First-principles data

Be₂Ge₂As₃P (C2), (11-1) face, top layer P, then BeGe, from the bulk band edges / r²SCAN / surface ionisation energy: 5.3 eV
cubic PbTiO3 (Pm-3m), (211) surface, ending in half a plane of O over PbTiO, from the bulk band edges / r²SCAN / surface ionisation energy: 6.2 eV [experimental value: PbTiO3 (P4mm): surface ionisation energy = 6.9 eV (valence band maximum relative to vacuum)]
GdY₁₅O₂₄ (C2), (001) face, top layer YO₂, then O, 2 Y, O, YO₂, YO₃ and 2 Y, from the bulk band edges / r²SCAN / surface ionisation energy: 5.2 eV
CuNb₁₃O₃₃ (C2/m), (100) face, top layer half a layer of O, then Nb, O, half a layer of O, NbO, O, half a layer of O and NbO₂, from the bulk band edges / HSE / surface ionisation energy: 5.6 eV
Ba2ZnO3 (C2/c), (001) surface, ending in O over Ba, from the bulk band edges / r²SCAN / surface ionisation energy: 4.3 eV
In₈As₇P (F-43m), (100) face, top layer half a layer of In, then 4 As, from the bulk band edges / r²SCAN+rVV10 / surface ionisation energy: 4.8 eV
Cu₃POSe₃ (Cm), (010) face, top layer CuPOSe, then Cu, from the bulk band edges / r²SCAN / surface ionisation energy: 5.2 eV
CaZrNi₂Sb₂ (R3m), (11-20) face, 4.3 Å film / r²SCAN / surface ionisation energy: 3.6 eV
BaAgP (P6₃/mmc), (10-11) face, top layer half a layer of Ba, then Ag, from the bulk band edges / r²SCAN+rVV10 / surface ionisation energy: 2.3 eV
CoSO4 (Pnma), (011) surface, ending in O over half a plane of Co and O, from the bulk band edges / r²SCAN+U / surface ionisation energy: 8.4 eV
LiGe₂Br₅ (C2/m), (100) face / r²SCAN+rVV10 / surface ionisation energy: 6.3 eV
HfSn₂Se₆, two-dimensional crystal, on the lattice of HfSn2S6 / r²SCAN+rVV10 / ionisation energy: 5.9 eV
Cd₃TeS₂ (Fdd2), (132) face, top layer Cd₃TeS₂, then Cd₃TeS₂, from the bulk band edges / r²SCAN+rVV10 / surface ionisation energy: 5.8 eV
Ca2HfSnN4 (P2/m), (31-1) surface, ending in N (out of Ca2HfSnN4) over Ca2HfSnN3 (out of Ca2HfSnN4) and Ca2HfSnN4, from the bulk band edges / r²SCAN / surface ionisation energy: 4.0 eV
BaCe(CO₃)₂F (R-3m), (0001) face, top layer half a layer of Ba, then F, from the bulk band edges / HSE / surface ionisation energy: 3.6 eV
rubidium magnesium chloride (RbMgCl₃) (P6₃/mmc), (10-11) face, top layer Cl (out of RbCl), then Mg, 2 Cl, Mg, RbCl₃, Mg, 2 Cl, Mg, RbCl and RbCl₃, from the bulk band edges / r²SCAN+rVV10 / surface ionisation energy: 7.5 eV